First-principles data

compound & symmetry & system & method & remark & result \\
\hline
Al5Ga5Ag2 & #12 & - & DFT (r2SCAN) & - & states at the Fermi level per eV per atom of its element (Ag 4d) 0.074; states at the Fermi level per eV per atom of its element (Ga 4s) 0.11; states at the Fermi level per eV per atom of its element (Ga 4p) 0.28; states at the Fermi level per eV per atom of its element (Al 3p) 0.22 \\
TlFe6Ge & #123 & - & PBEsol+DMFT & - & computed band gap 0.00 eV \\
Pt2Zr4N & #227 & - & DFT (r2SCAN) & - & highest phonon frequency 474 cm-1; mean phonon frequency 189 cm-1; Debye temperature of the mean phonon frequency 363 K; widest phonon gap 156 cm-1; zero point energy 35.2 meV/atom; isochoric specific heat at 298 K 0.208 J/(g K) \\
melt-quenched amorphous Si0.5Al0.39Y0.11O1.75 & - & - & r2SCAN+rVV10 & a learned potential made the glass & density 2.924 g/cm³; Young's modulus 90.0 GPa; mean coordination of the cations 4.40; mean bond length 1.793 Å; formation energy -3.13 eV/atom \\
Ti2Ba5N6 & #2 & n-type carriers & HSE06 with spin–orbit coupling & - & Seebeck coefficient at 600 K (doping 1e+18 per cm³) -598 μV/K; Seebeck coefficient at 600 K (doping 1e+19 per cm³) -401 μV/K; Seebeck coefficient at 600 K (doping 1e+20 per cm³) -210 μV/K; Seebeck coefficient at 600 K (doping 1e+21 per cm³) -69 μV/K \\
RbHgAsSe3 & P21/m & - & r2SCAN+rVV10 & - & field gradient Vzz (Rb) -2.29 ×10²¹ V/m²; field gradient's asymmetry (Rb) 0.73; quadrupole coupling size (Rb) 7.40 MHz; highest NQR line (Rb) 4.01 MHz; field gradient Vzz (As) -12.2 ×10²¹ V/m²; field gradient's asymmetry (As) 0.20 \\
CaS(100) with a body-centered cubic W(100) overlayer & - & - & r2SCAN+rVV10 & this method failed a lab check: work of separation & work of separation 1.41 J/m² \\
TiSi2O6 & #15 & holes & HSE06 with spin–orbit coupling & - & Seebeck coefficient at 300 K (doping 1e+18 per cm³) 679 μV/K; Seebeck coefficient at 300 K (doping 1e+19 per cm³) 480 μV/K; Seebeck coefficient at 300 K (doping 1e+20 per cm³) 282 μV/K; Seebeck coefficient at 300 K (doping 1e+21 per cm³) 94 μV/K \\
U2KCs2O7 & #63 & - & hybrid DFT (HSE06) & - & computed band gap 2.84 eV \\
Hf2MnCaSe6 & #162 & - & DFT (r2SCAN) & - & largest atomic moment 4.39 μB; magnetisation 0.00 T; lead of parallel spins over the best other order -4 meV per magnetic atom \\
Ru2TaZr & #123 & - & TM & - & volume 16.4 Å³/atom \\
TeSe2 & #166 & - & r2SCAN with spin–orbit coupling & The undoped crystal's own electrons and holes change the coefficient by 10 μV/K or more up to 10¹⁹ per cm³ at 300 K, up to 10²⁰ at 600 K and up to 10²⁰ at 900 K, and the second set's often at heavier doping and lower temperature too. Those values, of which some even have their sign reversed, hang on the gap, and on giving electrons and holes the same relaxation time. r2SCAN usually makes a gap too narrow. HSE06 gives these bands a gap of 0.25 eV & undoped carriers of each sign (300 K) 5.4e+17 per cm³; undoped carriers of each sign (600 K) 6.3e+18 per cm³; undoped carriers of each sign (900 K) 2.3e+19 per cm³ \\